MS2 gives monoclinic CeMoO4Cl (Pc) a Ce spin magnetic moment m_s of 0.93 μ_B and a Mo spin magnetic moment m_s of 0.01 μ_B.